{"formula": "B7P2Bi3Sb2", "sg": "#160", "xc": "r²SCAN+D3(BJ)-ATM", "unit cell volume (hexagonal axes, Z = 3) [Å³]": 717.5}
{"formula": "γ-Mg2SiO4", "xc": "PET-OMat-S (machine-learned potential)", "volume of the unit cell [Å³]": 541.7, "number of formula units Z": 8}
{"formula": "RbUO3", "sg": "#221", "xc": "DFT-PBEsol", "volume of the unit cell (5 atoms) [Å³]": 80.10, "volume per atom [Å³]": 16.02}
{"formula": "Sc5P3", "sg": "#193", "xc": "DFT (r2SCAN)", "volume of the conventional unit cell [Å³]": 287.5, "number of atoms in the cell": 16}
{"formula": "TaNb2", "sg": "#65", "xc": "DFT (r2SCAN)", "unit-cell volume (Z = 4) [Å³]": 216.4, "volume per atom [Å³]": 18.03}
{"formula": "HfZrP2I2", "sg": "#6", "xc": "MACE-MPA-0+D3(BJ) (machine-learned potential)", "unit cell volume (6 atoms) [Å³]": 168.4}
{"formula": "Ag8PbMg16CdGa6S32", "sg": "#16", "xc": "r²SCANh", "volume of the unit cell [Å³]": 1441, "number of formula units Z": 1, "volume per atom [Å³]": 22.52}
{"formula": "H3Cu2O3Cl", "sg": "#166", "xc": "DFT (r2SCAN)", "volume of the conventional unit cell (hexagonal axes) [Å³]": 566.9, "number of formula units Z": 6}
{"formula": "Mg2TeF2", "sg": "I4/mmm", "xc": "DFT (r2SCAN)", "volume of the unit cell (10 atoms) [Å³]": 153.3}
{"formula": "Na3Ag3Sb2", "sg": "#166", "xc": "BLYP", "unit cell volume (hexagonal axes, 24 atoms) [Å³]": 679.7, "volume per atom [Å³]": 28.32}
{"formula": "Pt4BeZn3", "sg": "#123", "xc": "DFT (r2SCAN)", "cell volume V (8 atoms) [Å³]": 107.6, "volume per atom [Å³]": 13.45}
{"formula": "Eu3O3Br2", "sg": "#166", "xc": "DFT-PBE", "conventional cell volume (hexagonal axes) [Å³]": 1052, "number of atoms in the cell": 48}
{"formula": "V4GaSnC2", "sg": "#187", "xc": "DFT-PBEsol", "unit cell volume (Z = 1) [Å³]": 98.52}
{"formula": "In2AuBi3", "sg": "Cm", "xc": "MS1", "unit-cell volume (12 atoms) [Å³]": 334.2, "volume per atom [Å³]": 27.85}
{"formula": "A-type Y2O3", "sg": "#164", "xc": "DFT (r2SCAN)", "unit-cell volume (5 atoms) [Å³]": 67.36}
{"formula": "Ni3Nb(PO4)4", "sg": "#6", "xc": "r²SCAN+U", "unit-cell volume [Å³]": 274.8, "number of formula units Z": 1}